Simulation summary

We ran r2SCAN meta-GGA on a neutral vacant platinum site in γ′-Fe₃PtN (Pt-rich growth conditions) and found that its formation energy without structural relaxation is 2.44 eV. We ran r2SCAN meta-GGA on a neutral Ir vacancy in Ca5Ir3O12 (P-62m) (Ir-rich) and found that its formation energy without structural relaxation is 8.62 eV. When a neutral vacant sulfur site in La₄NS₃Cl₃ (No. 186) (S-rich growth conditions) is calculated with r2SCAN meta-GGA, the formation energy without structural relaxation is 4.77 eV and the change in total magnetic moment is 0.0 μ_B. When a neutral vacant selenium site in LaCuOSe (No. 129) (Se-rich growth conditions) is calculated with r2SCAN meta-GGA, the formation energy without structural relaxation is 3.64 eV and the change in total magnetic moment is 0.0 μ_B. When a neutral vacant arsenic site in AgAl₃As₂Se₂ (No. 115) (As-rich growth conditions) is calculated with r2SCAN meta-GGA, the formation energy without structural relaxation is 5.10 eV and the change in total magnetic moment is 1 μ_B. We ran r2SCAN meta-GGA on a neutral vacant chromium site in CrP (No. 62) (Cr-rich growth conditions) and found that its formation energy without structural relaxation is 2.12 eV and its change in total magnetic moment is 2.7 μ_B. We ran r2SCAN meta-GGA on a neutral vacant silver site in Ag₆SiO₄(SeO₄) (No. 141) (Wyckoff position 8e at (0, 0.25, 0.11), Ag-rich limit) and found that its formation energy without structural relaxation is 0.91 eV and its change in total magnetic moment is 0.0 μ_B. We ran r2SCAN meta-GGA on a neutral vacant phosphorus site in CaAgP (No. 189) (under P-rich growth conditions, 1a site at x = 0, y = 0, z = 0) and found that its formation energy without structural relaxation is 2.69 eV and its change in total magnetic moment is 0.0 μ_B. We ran r2SCAN meta-GGA on a neutral N vacancy in FeN (F-43m) (N-rich) and found that its formation energy without structural relaxation is 1.96 eV. We ran r2SCAN meta-GGA on a neutral vacant magnesium site in Mg₅CdO₆ (No. 12) (Mg-rich environment, lattice site 4h, frac. coords 0 0.17 0.5) and found that its formation energy without structural relaxation is 9.84 eV. When a neutral vacant palladium site in TiPdGe (No. 189) (Pd-rich growth conditions) is calculated with r2SCAN meta-GGA, the formation energy without structural relaxation is 1.99 eV and the change in total magnetic moment is 0.0 μ_B. When a neutral vacant manganese site in stannite Cu₂MnSnSe₄ (No. 121) (Mn-rich growth conditions) is calculated with r2SCAN meta-GGA, the formation energy without structural relaxation is 2.26 eV. We ran r2SCAN+U on a neutral La vacancy in Ba2LaTi3O9 (Cmmm) (La-rich) and found that its formation energy without structural relaxation is 6.85 eV. We ran r2SCAN+rVV10 on a neutral vacant silver site in AgHg₂InTe₄ (No. 121) (Ag-rich growth conditions) and found that its formation energy without structural relaxation is 0.76 eV. We ran r2SCAN meta-GGA on a neutral vacant hafnium site in Hf₃Ni₄Ge₄ (No. 71) (under Hf-rich growth conditions, 2a site at x = 0, y = 0, z = 0) and found that its formation energy without structural relaxation is 2.64 eV and its change in total magnetic moment is 0.0 μ_B. We ran r2SCAN meta-GGA on a neutral vacant carbon site in Zr₄C₂BiP (No. 187) (C-rich growth conditions) and found that its formation energy without structural relaxation is 3.11 eV and its change in total magnetic moment is 0.0 μ_B. We ran r2SCAN+rVV10 on a neutral Te vacancy in 2H-MoTe2 (P63/mmc) (Te-rich) and found that its formation energy without structural relaxation is 3.13 eV and its change in total magnetic moment is 0.0 μ_B. We ran r2SCAN meta-GGA on a neutral vacant vanadium site in Mn₂VGa (No. 225) (V-rich growth conditions) and found that its formation energy without structural relaxation is 1.71 eV and its change in total magnetic moment is 4.5 μ_B. We ran r2SCAN meta-GGA on a neutral vacant fluorine site in SrPdF₄ (No. 140) (F-rich growth conditions) and found that its formation energy without structural relaxation is 4.73 eV and its change in total magnetic moment is 1 μ_B. When a neutral Cr vacancy in Cr2B (Fddd) (site 16g at 0.12 0.12 0.54, Cr-rich) is calculated with r2SCAN meta-GGA, the formation energy without structural relaxation is 3.16 eV and the change in total magnetic moment is 1.1 μ_B. When a neutral In vacancy in InGa7O12 (P-1) (In-rich) is calculated with r2SCAN meta-GGA, the formation energy without structural relaxation is 10.49 eV and the change in total magnetic moment is 1 μ_B. We ran r2SCAN meta-GGA on a neutral vacant silicon site in cuprorivaite (CaCuSi₄O₁₀) (Si-rich growth conditions) and found that its formation energy without structural relaxation is 15.97 eV and its change in total magnetic moment is 0.0 μ_B. We ran r2SCAN meta-GGA on a neutral vacant antimony site in LaZnSbO (No. 129) (Sb-rich growth conditions) and found that its formation energy without structural relaxation is 2.01 eV. We ran r2SCAN meta-GGA on a neutral vacant oxygen site in β-SrGe(PO₄)₂ (4i, frac. coords. 0.23 0 0.55, μ_O at the O-rich limit) and found that its formation energy without structural relaxation is 5.00 eV and its change in total magnetic moment is 0.0 μ_B.